CuKS2Zn [I-4m2, #119] / DFT-r2SCAN / cell volume V (Z = 2) 199.5 Å³
AlBe2Cu2Zr [Cmmm, #65] / DFT-r2SCAN / cell volume V 153.6 Å³ / number of atoms in the cell 12